LuTe3 (space group Cmcm)
functional: r2SCAN+rVV10
unit cell volume: 465.4 Å³
number of formula units Z: 4